Computed values

We ran r2SCAN on Y₂Rh₁₂Sb₇ (P3̄, No. 147) and found that its states at Fermi level with spin-orbit coupling is 0.73 per eV per atom.

We ran r2SCAN+rVV10 on Ag2HgSeBr2 (Cmc21) and found that its energy above hull is 24 meV/atom, its cohesive energy is 2.49 eV/atom, its density is 6.85 g/cm³ and its formation energy with spin-orbit coupling is -0.359 eV/atom.

We ran r2SCAN on Sc₅Pd₄Ga (P4/mmm, No. 123) and found that its elastic constant (C11) is 157 GPa, its elastic constant (C12) is 91.7 GPa, its elastic constant (C13) is 90.6 GPa, its elastic constant (C33) is 155 GPa, its elastic constant (C44) is 48.3 GPa and its elastic constant (C66) is 49.7 GPa.

When Gd₃Pd₅RhIn₃ (Imm2, No. 44) is calculated with PET-OMat-S (machine-learned potential), the transverse speed of sound in a polycrystal is 1.323 km/s and the elastic Debye temperature is 164.9 K.

When FrBi₂Cl₇ (Cmmm, No. 65) is calculated with r2SCAN+rVV10, the electron effective mass is 0.25 electron masses.

We ran r2SCAN on Ba₂PtIn₃ (Cm, No. 8) and found that its wavelength (dip in reflectance) is 460 nm and its reflectance (dip in reflectance) is 45 %.

When indium(111) (Fm3̄m, No. 225) (top layer In, then In) is calculated with r2SCAN, the tensile surface stress averaged over directions is 1.4 N/m.

We ran r2SCAN shifted to the HSE06 gap on KCmMo2O8 (I-4) and found that its refractive index at long wavelengths is 2.06, its electronic permittivity is 4.24, its refractive index at 589 nm is 2.11, its birefringence at long wavelengths is 0.057, its birefringence at 589 nm is 0.062 and its Abbe number is 29.

When MgGaF5 (Immm) is calculated with r2SCAN, the bulk modulus is 102 GPa.

When Ag₃SnP₇ (P2₁/m, No. 11) (at 600 K) is calculated with r2SCAN, the lattice thermal conductivity within one 100 nm grain (a) is 0.98 W/(m K), the lattice thermal conductivity within one 100 nm grain (b) is 1.0 W/(m K) and the lattice thermal conductivity within one 100 nm grain (c) is 0.97 W/(m K).

We ran r2SCAN with HSE06 band edges on Sm replacing Ag in Ag5(PO4)Se (P4/nmm, no. 129) (2c site (0.25, 0.25, 0.03)) (remark: further charges may be stable; 4f levels left out) and found that its transition level above valence band (+2/+1) is 1.26 eV, its transition level below conduction band (+2/+1) is 0.09 eV, its transition level above valence band (+1/0) is 1.33 eV and its transition level below conduction band (+1/0) is 0.02 eV.

We ran r2SCAN + SOC on electrons in the conduction band of Ga₄SnO₈ (C2/m, No. 12) and found that its Seebeck coefficient at 300 K (doping 1e+18 per cm³) is -330 μV/K, its Seebeck coefficient at 300 K (doping 1e+19 per cm³) is -149 μV/K and its Seebeck coefficient at 300 K (doping 1e+20 per cm³) is -40 μV/K.